Calculated properties

LaOs2Cu2C [P4/mmm] was studied in PET-MAD-S 1.6 (machine-learned potential), where its cell volume V (6 atoms) equals 92.89 Å³. Within r²SCAN0, Al3P2Sb [P-4m2] is found to have a cell volume V of 275.4 Å³ and a number of atoms in the cell of 12. Ba2PdBi [Fm-3m] was studied in r2SCAN, where its cell volume V equals 560.3 Å³ and its number of formula units Z equals 4. Hf2Ti2NbC3N2 [Imm2] was studied in PBEsol, where its cell volume V (20 atoms) equals 216.5 Å³. Fe<sub>3</sub>ZnN [R-3m] was studied in r2SCAN, where its cell volume V (hexagonal axes) equals 166.8 Å³ and its number of atoms in the cell equals 15. Li<sub>5</sub>Br<sub>4</sub>F [R-3m] was studied in PBEsol, where its cell volume V (hexagonal axes, Z = 3) equals 521.9 Å³. CrCo3 [Pm-3m] was studied in PBEsol (remark: doubtful), where its cell volume V (Z = 1) equals 40.83 Å³. Within SCAN+rVV10, SnTeSe [Pmn2<sub>1</sub>] is found to have a cell volume V of 185.7 Å³, a number of formula units Z of 2 and a volume per atom of 30.95 Å³. Within PBEsol, EuCuAs [I41md] is found to have a cell volume V (Z = 4) of 241.1 Å³. Eu<sub>3</sub>Dy<sub>2</sub>Si<sub>3</sub> [P4/mbm] was studied in r2SCAN, where its cell volume V (32 atoms) equals 864.6 Å³. YSc<sub>2</sub>Mg<sub>2</sub> [Cmcm] was studied in r2SCAN, where its cell volume V equals 507.8 Å³ and its number of formula units Z equals 4. Within r2SCAN, Fe7Ga [I4/mmm] is found to have a cell volume V (16 atoms) of 190.2 Å³.